tetragonal BaMgGe (P4/nmm, No. 129) / GGA-PBE / modulus of elasticity in shear 23 GPa / Young's modulus (Y) 55 GPa